First-principles data

Cs3KCu2F9 (#164) / r²SCAN shifted to the HSE06 gap / ordinary refractive index at 589 nm 1.68 / refractive index along the c axis at 589 nm 1.70
WMo2S6 (#156) / r²SCAN+rVV10 shifted to the HSE06 gap / ordinary refractive index at 589 nm 4.71 / refractive index along the c axis at 589 nm 3.00
KNa2PO2S2 (C2) / r²SCAN shifted to the HSE06 gap / refractive index for 589 nm light polarised at an angle of 5° to the a-axis 1.72 / real part of the refractive index for E ∥ b at 589 nm 1.78 / RI at 589 nm (close to the ab-plane normal) 1.87
Na2NpTiS4 (#10) / r²SCAN shifted to the HSE06 gap / real part of the refractive index for E ∥ a at 589 nm 1.61 / index of refraction at 589 nm for light polarized perpendicular to the ab-plane 2.46 / real part of the refractive index for E ∥ b at 589 nm 2.98
C19H10ClNO4 (#9) / r²SCAN+rVV10 shifted to the HSE06 gap / real part of the refractive index for E ∥ b at 589 nm 2.09 / refractive index for 589 nm light polarised at an angle of 40° to the a-axis 2.30 / principal index of refraction at λ = 589 nm with vibration direction 21° from c 2.72
MgCrO(PO4) (C2/c) / r²SCAN+U shifted to the HSE06 gap / refractive index at 589 nm normal to the bc plane 1.71 / real part of the refractive index for E ∥ b at 589 nm 1.75 / refractive index along the c axis at 589 nm 1.86
SrCaCoO4 (#2) / r²SCAN+U shifted to the HSE06 gap / 589 nm refractive index along an indicatrix axis inclined at 13° to b 1.99 / principal index of refraction at λ = 589 nm with vibration direction 18° from c 2.07 / refractive index for 589 nm light polarised at an angle of 35° to the a-axis 2.12
RbDy2CuSeS3 (Cmcm) / r²SCAN shifted to the HSE06 gap / real part of the refractive index for E ∥ a at 589 nm 2.58 / real part of the refractive index for E ∥ b at 589 nm 2.50 / refractive index along the c axis at 589 nm 2.69
LiCaGdSe3 (C2/m) / r²SCAN shifted to the HSE06 gap / principal index of refraction at λ = 589 nm with vibration direction 10° from c 2.61 / refractive index for 589 nm light polarised at an angle of 24° to the a-axis 2.67 / real part of the refractive index for E ∥ b at 589 nm 2.68
Ba2OI2 (#72) / r²SCAN+rVV10 shifted to the HSE06 gap / real part of the refractive index for E ∥ a at 589 nm 1.96 / real part of the refractive index for E ∥ b at 589 nm 1.99 / refractive index along the c axis at 589 nm 1.98
HP2-SiS2 / r²SCAN shifted to the HSE06 gap / principal index of refraction at λ = 589 nm with vibration direction 33° from c 2.20 / real part of the refractive index for E ∥ b at 589 nm 2.27 / refractive index for 589 nm light polarised at an angle of 21° to the a-axis 2.28
Sn3S2Br2 (#12) / r²SCAN+rVV10 shifted to the HSE06 gap / refractive index for 589 nm light polarised at an angle of 31° to the a-axis 3.31 / real part of the refractive index for E ∥ b at 589 nm 3.48 / principal index of refraction at λ = 589 nm with vibration direction 47° from c 3.84
TlMgMnBr5 (#15) / r²SCAN+U+rVV10 shifted to the HSE06 gap / principal index of refraction at λ = 589 nm with vibration direction 34° from c 1.93 / real part of the refractive index for E ∥ b at 589 nm 1.98 / refractive index for 589 nm light polarised at an angle of 55° to the a-axis 1.99
Na2FeGeS4 (#82) / r²SCAN shifted to the HSE06 gap / ordinary refractive index at 589 nm 2.24 / refractive index along the c axis at 589 nm 2.17
monoclinic GdAl3(BO3)4 (#5) / r²SCAN shifted to the HSE06 gap / principal index of refraction at λ = 589 nm with vibration direction 43° from c 1.65 / real part of the refractive index for E ∥ b at 589 nm 1.71 / refractive index for 589 nm light polarised at an angle of 43° to the a-axis 1.72
K3PaO4 (P2/c) / r²SCAN shifted to the HSE06 gap / refractive index for 589 nm light polarised at an angle of 10° to the a-axis 1.73 / real part of the refractive index for E ∥ b at 589 nm 1.78 / principal index of refraction at λ = 589 nm with vibration direction 30° from c 1.79